At the r²SCAN+D4 level, H3PO2 in P2_1, #4 shows a unit-cell volume of 123.5 Å³ and a number of atoms in the cell of 12.
At the DFT (r2SCAN) level, Sc2TiN3 in P-3m1, #164 shows a unit-cell volume (Z = 1) of 63.72 Å³.
According to MACE-MPA-0 (machine-learned potential), ordered Sn1.5Si1.5Pb in Amm2, #38 has a unit-cell volume (16 atoms) of 492.1 Å³.
At the r²SCAN+rVV10 level, BaYAuTe3 in Cmcm shows a unit-cell volume of 758.6 Å³ and a number of formula units Z of 4.
At the DFT (r2SCAN) level, NiIrO3 in P-1 shows a unit-cell volume of 103.3 Å³, a number of atoms in the cell of 10 and a volume per atom of 10.33 Å³.
According to PET-OMAD-S+D3(BJ) (machine-learned potential), mercury thioindate in P-42m, #111 has a unit-cell volume (Z = 1) of 168.4 Å³.
According to DFT-PBE, silicon(IV) oxide in C2, #5 has a unit-cell volume (Z = 8) of 420.1 Å³.
According to GFN1-xTB (tight binding), WS3 in P4/nmm (remark: doubtful: it relaxed to a cell whose proportions differ from the given one's by over 8%) has a unit-cell volume of 215.4 Å³ and a number of atoms in the cell of 8.
At the DFT (r2SCAN) level, Y2Pt3ZnCd2 in Cm, #8 shows a unit-cell volume (Z = 2) of 321.5 Å³ and a volume per atom of 20.10 Å³.
According to SevenNet-l3i5 (machine-learned potential), TiNbMoZn in P4mm, #99 has a unit-cell volume of 65.17 Å³, a number of formula units Z of 1 and a volume per atom of 16.29 Å³.
At the DFT-PBEsol level, anti-NiAs-type niobium(III) nitride shows a unit-cell volume (Z = 2) of 42.46 Å³.
At the PBE+U level, RbBiV2O7 in Pmc2_1, #26 shows a unit-cell volume (22 atoms) of 306.0 Å³.